First-principles data

r2SCAN meta-GGA gives Na3Sc(BO3)2 (P21/c) a linear pressure coefficient of Eg of 125 meV/GPa, a computed dE_g/d ln V of -7.83 eV, a computed volume deformation potential of the minimum direct band gap of -7.83 eV and an incompressibility K of 62.8 GPa.

r2SCAN meta-GGA gives Hf7Si (P21/m) a magnetic moment of 0.00 Bohr magnetons per atom.

r2SCAN meta-GGA predicts that a Ga–Cu defect pair (Ga_Si–Cuᵢ) in α-quartz silica has a (0/+1) level relative to the valence band maximum of 1.89 eV.

r2SCAN+SOC predicts that holes in MgZrPt2Sb2 (I-42d) (remark: The undoped crystal's own electrons and holes change the coefficient by 10 μV/K or more up to 10¹⁹ per cm³ at 600 K and up to 10¹⁹ at 900 K, and the second set's often at heavier doping and lower temperature too. Those values hang on the gap, and on giving electrons and holes the same relaxation time. HSE06 gives these bands a gap of 0.46 eV) has a thermoelectric power at 600 K and a carrier density of 1e+18 cm⁻³ of 133 μV K⁻¹, a thermoelectric power at 600 K and a carrier density of 1e+19 cm⁻³ of 278 μV K⁻¹, a thermoelectric power at 600 K and a carrier density of 1e+20 cm⁻³ of 152 μV K⁻¹ and a thermoelectric power at 600 K and a carrier density of 1e+21 cm⁻³ of 59 μV K⁻¹.

r2SCAN meta-GGA predicts that Sc₂HfZr₃N₆ (C2/m, no. 12) has an unscreened intraband plasma energy of 6.53 eV, a minimum unscreened ħω_p over polarizations of 6.12 eV, a lowest bulk plasmon energy of 2.69 eV, a width of the transparent region above the plasmon frequency of 0.09 eV, a localized surface plasmon resonance quality factor −ε1/ε2 at 633 nm of 5.4 and a percentage of solar radiation absorbed by an opaque slab of 22 %.

HSE06 hybrid DFT gives ordered TeBr₀.₅Cl₀.₅ (C2/m, no. 12) a computed band gap Eg of 1.44 eV.

HSE06+SOC gives Bi₂Te₂S (P2₁/m, no. 11) an intrinsic S(300 K) along the σ_max axis of -345 μV K⁻¹, an intrinsic S(600 K) along the σ_max axis of -269 μV K⁻¹, an intrinsic S(900 K) along the σ_max axis of -243 μV K⁻¹, a Seebeck coefficient S of the undoped material at 300 K along the axis of second-highest conductivity of -111 μV K⁻¹, a Seebeck coefficient S of the undoped material at 600 K along the axis of second-highest conductivity of 21 μV K⁻¹ and a Seebeck coefficient S of the undoped material at 900 K along the axis of second-highest conductivity of 59 μV K⁻¹.

r2SCAN+U gives cubic rubidium nickel fluoride(210) (Pm3̄m, no. 221) (terminated by 0.5 F (out of NiF₂), with RbF₀.₅ (out of RbF) and NiF₂ beneath and, on the other side, terminated by 0.5 F (out of RbF), with NiF₁.₅ (out of NiF₂) and RbF beneath) a surface energy averaged over both terminations of 0.81 J/m^2, an E − E_VBM of occupied surface states of 1.09 eV, an E_CBM − ESS (lowest unoccupied surface state) of 1.23 eV and a mean tensile surface stress τ (in-plane average) of 0.0 N/m.

HSE06 hybrid DFT predicts that Gd2Ge2O7 (P41212) has a computed smallest direct band-gap energy Eg,dir of 5.67 eV.

r2SCAN meta-GGA gives Ru4Zn3 (I4/mmm) an unscreened intraband plasma energy of 3.79 eV, a minimum unscreened ħω_p over polarizations of 2.31 eV, a lowest bulk plasmon energy of 13.52 eV, a percentage of solar radiation absorbed by an opaque slab of 37 %, a luminous transmittance of a 10 nm thick film of 9 % and a bandwidth of hyperbolic dispersion of 0.00 eV.

r2SCAN+rVV10 with HSE06 band edges gives F-43m SiC(110) on P3121 Te(10-10) a valence-band offset (SiC minus Te) of -1.67 eV and a conduction-band offset (SiC minus Te) of 0.14 eV.

AM05 predicts that AlInS3 (Cc) has a volume of 27.1 Å^3/atom.

rev-vdW-DF2 gives NbPtS₂Se₂ (Pm, no. 6) (at 4 GPa) a volume of 18.7 Å^3/atom.

r2SCAN+rVV10 predicts that Fr₃IF₂ (Immm, no. 71) has a number of 5p electrons per iodine atom in filled states of 5.7, an I 5p-band center vs. VBM (occupied states) of -0.27 eV, a number of 2p electrons per fluorine atom in filled states of 5.8 and a F 2p-band center vs. VBM (occupied states) of -1.19 eV.

DFT-LDA gives C₁₈H₈Se₄ (P2₁/c, no. 14) an electron effective mass m* of 3.01 m_e.

r2SCAN meta-GGA gives Ca₂CuGa₃Al₄ (P4̄m2, no. 115) a compression modulus of 69 GPa.

r2SCAN meta-GGA gives Cu₇Se₂S₂ (Cmmm, no. 65) an unscreened intraband plasma energy of 2.72 eV, a minimum unscreened ħω_p over polarizations of 2.18 eV, a lowest bulk plasmon energy of 17.58 eV, a percentage of solar radiation absorbed by an opaque slab of 69 %, a luminous transmittance of a 10 nm thick film of 54 % and a bandwidth of hyperbolic dispersion of 0.00 eV.

r2SCAN meta-GGA predicts that Mn3Pd20P6 (Fm-3m) has a ⟨q_Bader⟩(Mn) of 1.02 e, a ⟨q_Bader⟩(Pd) of -0.16 e and a ⟨q_Bader⟩(P) of 0.01 e.

r2SCAN+rVV10 predicts that SrGa₂I₆ (R3, no. 146) has a computed smallest direct band-gap energy Eg,dir of 2.97 eV and a computed fundamental gap including spin–orbit effects of 2.78 eV.

r2SCAN+U gives Sr₃MnRuO₇ (I4mm, no. 107) an incompressibility K of 133 GPa.

r2SCANh predicts that Mg4Hg3CdSi8P16 (I-4) has a computed fundamental gap including spin–orbit effects of 2.24 eV, a ρ of 3.81 g/cm3 and an energy above the convex hull of competing phases of 0 meV/atom.

r2SCAN meta-GGA predicts that Zr₄ZnGa (I422, no. 97) has a dNN(Zn–Ga) of 2.52 Å and a dNN(Zr–Zn) of 2.91 Å.

r2SCAN+rVV10 gives MgAtBr (C2/m, no. 12) a distance to the convex hull of 18 meV/atom, a ρ of 5.41 g/cm3 and a formation energy with SOC of -1.241 eV atom⁻¹.

r2SCAN meta-GGA gives W₈Ru (I4/mmm, no. 139) a number of 5d electrons per tungsten atom in filled states of 4.9, a band center ε_5d − EF of occupied W states of -3.37 eV, a number of 4d electrons per ruthenium atom in filled states of 7.2 and a band center ε_4d − EF of occupied Ru states of -3.61 eV.

r2SCAN with HSE06 band edges predicts that Li at the Zn position in Sr₂ZnPdO₅ (Cmc2₁, no. 36) (in equilibrium with the phases into which the crystal would decompose) (remark: further charges may be stable) has an E_f(q = +1, EF = E_VBM) of 0.75 eV and an E_f(q = -1, EF = E_VBM) of 2.07 eV.

r2SCAN meta-GGA gives Rb₂Zr₃OF₁₂ (R3̄m, no. 166) a hole Fröhlich coupling constant of 29.8 and an average LO phonon energy of 48 meV.

HSE06 hybrid DFT gives WGe2 (Pnma) a computed band gap Eg of 0.00 eV.

r2SCAN meta-GGA predicts that ordered Mg₀.₂₅Hg₀.₇₅Te (P4̄3m, no. 215) has a polycrystalline shear modulus in the Voigt-Reuss-Hill approximation of 13.74 GPa, an E_Hill of 36.91 GPa, a frequency of the highest optical mode at Γ in the computed cell of 243.5 cm^-1, a ΔE_mix vs. F4̄3m HgTe and F4̄3m MgTe of 12.02 meV/atom, a νH of 0.344 and an isotropic aggregate VP of 2.929 km/s.

r2SCAN+rVV10 with HSE06 band edges gives C at the N position in hexagonal boron nitride (remark: further charges may be stable; The perfect crystal gains by a distortion that a defect or a carrier set off in another calculation, so it is probably unstable at 0 K, and these numbers are for the undistorted form) a zero-phonon line (ZPL) for hole capture at q = -1 of 2.46 eV, a reorganization energy for hole capture by the q = -1 defect of 0.32 eV, a mean phonon energy Eph for capture of a hole by the -1 charge state of 165 meV, a Huang–Rhys factor (lower bound) for hole capture in the -1 charge state of 2.0, a classical barrier height Eb for nonradiative h⁺ capture at q = -1 of 3.53 eV and a PL band maximum ħω_max for radiative capture of a VBM hole in charge state -1 of 2.14 eV.

r2SCAN+rVV10 gives Tl₂CeI₄Br₂ (C2/m, no. 12) a distance to the convex hull of 68 meV/atom, a cohesive energy Ec of 3.14 eV atom⁻¹, a ρ of 5.72 g/cm3 and a formation energy with SOC of -1.120 eV atom⁻¹.

r2SCAN meta-GGA gives CaAgAu₃ (Cmcm, no. 63) a volume of 20.9 Å^3/atom.

r2SCAN meta-GGA gives PdTiO₄ (Cmmm, no. 65) (at 300 K) a lattice contribution to the thermal conductivity of 18 W m-1 K-1, a kL (no isotope scattering) of 19 W m-1 K-1, a lattice contribution to the thermal conductivity with 100 nm grains of 13 W m-1 K-1, a phonon thermal diffusivity of 6.4 mm²/s, a volumetric heat capacity at constant volume of 2.88 MJ/(m³ K) and an anharmonic phonon linewidth as a percentage of phonon frequency (weighted by heat capacity) of 2.6.